BaPd₅Ga₂ [No. 71] | DFT (r2SCAN) | unscreened free-electron (Drude) plasma energy 3.95 eV | minimum unscreened plasma energy over polarizations 3.29 eV | −ε′/ε″ (633 nm) 0.07 | opaque-surface solar absorptance α_sol 42 % | luminous transmittance of a 10 nm thick film 21 % | hyperbolic window width 0.00 eV
KReF₈ [No. 129] | DFT (r2SCAN) | electron band mass 12.00 m0
CdBeTe₂ [No. 122], In substitutional on Cd | r2SCAN+rVV10 with HSE06 band edges | (+1/0) CTL above the VBM 1.77 eV | (+1/0) CTL below the CBM 0.96 eV | (0/-1) CTL above the VBM 1.97 eV | (0/-1) CTL below the CBM 0.76 eV
trizinc dicitrate dihydrate [No. 2] | r2SCAN + spin-orbit coupling | SOC-induced valence-band spin splitting 0.00 meV | valence-band spin-splitting constant 0.00 eV Å | spin-splitting energy ΔE (CB) 0.00 meV | k-linear conduction-band spin-splitting coefficient 0.00 eV Å
AgMg₂GaS₄(001) surface [No. 121], top layer half a layer of Mg, then 2 S | DFT (r2SCAN) | Δz of surface Mg (positive away from the slab center) -1.99 angstrom
C₈H₁₆O₆S₄Sn [No. 15] | r2SCAN+rVV10 | Vzz(Sn) 15.6 ×10²¹ V/m² | asymmetry parameter of the electric field gradient at Sn 0.78
LaIrPdGa2 [P4/nmm] | DFT (r2SCAN) | calculated bandgap energy 0.00 eV
Be2SeTe [I-42d] | DFT (LDA) | E_f -0.56 eV atom⁻¹
lanthanum zirconium oxide [No. 12], La interstitial | r2SCAN with HSE06 band edges (remark: further charges may be stable) | (+3/+2) CTL above the VBM 3.85 eV | (+3/+2) CTL below the CBM 1.79 eV | (+2/+1) CTL above the VBM 4.43 eV | (+2/+1) CTL below the CBM 1.21 eV
Cu₂HgSnTe₃S [No. 8] | hybrid DFT (HSE06) | calculated bandgap energy 0.36 eV
V₂NiP₃ [No. 12] | DFT (r2SCAN) | ρλ along the worst axis 38.0 ×10⁻¹⁶ Ω m²
MnInMoF₆ [No. 163] | r2SCAN+U | average net Bader charge per Mn atom 1.65 e | average net Bader charge per In atom 0.99 e | average net Bader charge per Mo atom 2.15 e | average net Bader charge per F atom -0.80 e
Y₄SbP₂Se [No. 10], fixed Y₄AsP₂Se cell | MACE-MPA-0 (machine-learned potential) | lowest zone-centre optic mode frequency (negative when imaginary) 82.87 cm⁻¹
Pd₈PtIn₂ [No. 12] | DFT (r2SCAN) | R at λ = 450 nm 57 % | R at λ = 550 nm 61 % | R at λ = 633 nm 64 % | R at λ = 650 nm 65 %
ordered NaBr₀.₅Cl₀.₅ [No. 123] | DFT (LDA) | mixing enthalpy with respect to Fm-3m NaBr and Fm-3m NaCl 13.30 meV per atom
CsLiHfS₃ [No. 63] | DFT (r2SCAN) | mh* (∥ a) 0.31 m0 | hole effective mass along c 0.73 m0 | b-axis hole mass mh,b 12 m0
Sc₂Ir₂O₇ [No. 227], 193Ir Mössbauer spectrum | DFT (r2SCAN) | Ir IS vs. Ir metal -0.73 mm/s
Ag5AuSe3 [P-1] | DFT (r2SCAN) | V/N 21.7 Å^3/atom
Rb₂LiCrI₆ [No. 164] | PET-OMat-S (machine-learned potential) | C44 0.56 GPa | ν (Hill average) 0.345
TiRu4Al3 [Cmcm] | DFT (r2SCAN) (remark: doubtful: the average over energy may be far from the value at the Fermi level itself, and can even change the other way) | DOS near EF (about ±0.4 eV) 0.644 states/eV per atom
Li₃AuO₃ [No. 136], hole-type charge carriers | HSE06 + spin-orbit coupling | S (900 K, doping 1e+18 cm⁻³) 772 μV/K | S (900 K, doping 1e+19 cm⁻³) 574 μV/K | S (900 K, doping 1e+20 cm⁻³) 376 μV/K | S (900 K, doping 1e+21 cm⁻³) 183 μV/K
Mg7Ga [Pmmn] | DFT (r2SCAN) | mass per unit volume 2.33 g cm⁻³ | E_hull (compound itself excluded from the hull) 27 meV per atom | E_coh 1.89 eV atom⁻¹ | N(EF) 0.34 per eV per atom
FeScF₆ [No. 148] | DFT (r2SCAN) (remark: doubtful) | electron band mass 4.75 m0
In₃Te₄ [No. 166], Mg substitutional on In (site 2 of 2), substituted fraction x = 1/12 | HSE06+D3(BJ) | substitution energy E_sub -0.89 eV
VFe₅ [No. 65] | DFT (PBEsol) | V/N 10.4 Å^3/atom
Mg₃VO₄ [No. 13], evaluated at temperature T = 600 K | r2SCAN+U | median free path of the heat carriers 16 nm | median heat-carrier speed 5.1 km s⁻¹ | median phonon scattering time for heat-carrying modes 3.3 ps
Sr3Ga2O6 [R-3c], site: Sr2 | r2SCAN+U ΔSCF, scaled to measurement | estimated E_abs (Ce³⁺, lowest 4f→5d) 3.35 eV
ScPtRhIn [No. 216] | BEEF-vdW | V/N 17.6 Å^3/atom
K3U2NpO9 [P-3m1] | DFT (r2SCAN) | minimum neptunium–oxygen bond distance d_min 2.14 angstrom | minimum uranium–oxygen bond distance d_min 2.15 angstrom | minimum potassium–oxygen bond distance d_min 3.04 angstrom
SrAl2Si2 [P-3m1], holes | HSE06 + spin-orbit coupling | S (300 K, doping 1e+18 cm⁻³) -47 μV/K | S (300 K, doping 1e+19 cm⁻³) -39 μV/K | S (300 K, doping 1e+20 cm⁻³) 43 μV/K | S (300 K, doping 1e+21 cm⁻³) 29 μV/K
InGaSn [No. 107] | DFT (r2SCAN) | imaginary dielectric function ε2 (interband only) at 3 eV 5.5 | imaginary dielectric function ε2 (interband only) at 5 eV 1.2
Rb₈Fe₂O₇ [No. 14] | r2SCAN+U | E_f -1.52 eV atom⁻¹